trigonal Al3N2P (P3m1) / PET-MAD-S 1.6 (machine-learned potential) / V/N 13.2 Å3/atom